DFT results

When Sn4AgRh3Sr2 in P-4m2, no. 115 is calculated with DFT (r2SCAN), the volume is 22.9 Å³ per atom.
When Fe2Se3S in P21, no. 4 is calculated with r²SCAN+rVV10, the volume is 15.5 Å³ per atom.
When RhTiSc in P-62m, no. 189 is calculated with DFT (PBEsol), the volume is 17.5 Å³ per atom.
We ran DFT (PBEsol) on CuCaPN in P4/nmm, no. 129 and found that its volume is 14.0 Å³ per atom.
When CuEu2H6 in P-3m1, no. 164 is calculated with MACE-MPA-0 (machine-learned potential), the volume is 10.2 Å³ per atom.
We ran r²SCAN+U on V2K3O6 in I4/mmm, no. 139 and found that its volume is 14.1 Å³ per atom.
We ran hybrid DFT (HSE06) on GaCd3La4 in R-3m, no. 166 and found that its volume is 29.8 Å³ per atom.
We ran DFT (PBEsol) on Mg4KPAs2 in P4/mmm, no. 123 (3 GPa) and found that its volume is 22.2 Å³ per atom.
When NbK3Te4 in I-43m, no. 217 is calculated with r²SCAN+rVV10, the volume is 37.8 Å³ per atom.
When La2YAlC in P4/mmm is calculated with DFT (r2SCAN), the volume is 26.9 Å³ per atom.
We ran DFT (r2SCAN) on Ti6C5 in C2/m, no. 12 and found that its volume is 11.1 Å³ per atom.
When InBiSb2S6 in Imm2, no. 44 is calculated with DFT (r2SCAN), the volume is 23.8 Å³ per atom.